Computed values

When Zr2S3Te (space group Pm) is calculated with HSE06+D3(BJ), the calculated electronic band gap is 0.20 eV. When Pr₃UO₆Cl₃ (space group P6₃/m) is calculated with r2SCAN, the elastic modulus c11 is 143 GPa, the elastic modulus c12 is 63.7 GPa, the elastic modulus c13 is 52.2 GPa, the elastic modulus c33 is 204 GPa and the elastic modulus c44 is 43.9 GPa. We ran r²SCAN with spin–orbit coupling on BaAgBiSe₃ (space group P2₁/m) (remark: The undoped crystal's own electrons and holes change the coefficient by 10 μV/K or more up to 10¹⁸ per cm³ at 600 K and up to 10¹⁹ at 900 K, and the second set's often at heavier doping and lower temperature too. Those values, of which some even have their sign reversed, hang on the gap, and on giving electrons and holes the same relaxation time. r2SCAN usually makes a gap too narrow. HSE06 gives these bands a gap of 1.00 eV) and found that its Seebeck coefficient at zero doping and T = 600 K is -342 μV K⁻¹ and its Seebeck coefficient at zero doping and T = 900 K is -242 μV K⁻¹. We ran r²SCAN+rVV10 with HSE06 band edges on interstitial Sn in ZrSnF6 (space group P2/c) (in the growth that favours it most) and found that its formation energy ΔE_f with the Fermi level at the center of the bandgap is 2.16 eV. We ran r²SCAN+rVV10 on YBiTe₃ (space group P2₁/m) (at 300 K) and found that its median group velocity of heat-carrying phonons along the direction of lowest thermal conductivity is 0.94 km s⁻¹ and its median τ_ph (heat carriers, lowest-κ direction) is 46 ps. When BiInO₃ (space group R3c) is calculated with r2SCAN, the bulk modulus B_0 is 88 GPa. We ran r2SCAN on La₂PtCu₃Ga₄ (space group P-4m2) (remark: metallic, and in good metals electrons carry most of the heat) and found that its B/G is 2.84, its longitudinal sound velocity is 4.16 km s⁻¹, its transverse elastic wave velocity v_t is 2.04 km s⁻¹, its mean acoustic wave velocity is 2.29 km s⁻¹, its Debye characteristic temperature is 257 K and its κ_min is 0.65 W m-1 K-1. We ran SOGGA on substitutional hafnium on the strontium site (Hf(Sr)) (next to 4 In and 3 Sn) in Sr₂InSn (space group P2₁/m) (1 in 16) and found that its DOS near E_F (about ±0.4 eV) is 0.566 states/eV per atom. We ran r2SCAN on Sc₅PdGa₂ (space group I4/mcm) and found that its calculated electronic band gap is 0.00 eV. We ran HSE06 on a random alloy of MoₓW₁₋ₓO₃ (x = 0.25) (space group P2₁/c) and found that its calculated band gap with SOC is 2.78 eV, its calculated bowing constant of the band gap is 0.23 eV and its bowing parameter b (with SOC) is 0.29 eV. We ran r²SCAN+rVV10 with HSE06 band edges on substitutional silicon on the gallium site (Si(Ga)) in zinc-blende GaSb (remark: further charges may be stable) and found that its (+/0) CTL above the VBM is 0.87 eV and its (+/0) CTL below the CBM is 0.00 eV. We ran r²SCAN+U on CoF2 (space group Fm-3m) and found that its total magnetic moment per atom is 0.00 μB per atom.